DFT results

tetragonal ordered PtHg₀.₂₅Zn₀.₇₅ (P4/mmm) | phonons alone in r2SCAN, at 300 K | electronic mean free path ℓ at T = 300 K calculated with r²SCAN 29.6 nm